Computed values

monoclinic FePd₈Au₂ (space group C2/m, No. 12) by r2SCAN + SOC => spin magnetisation 0.40 T
trigonal TlPbVBr₆ (space group P312, No. 149) by r2SCAN + SOC => spin magnetisation 0.08 T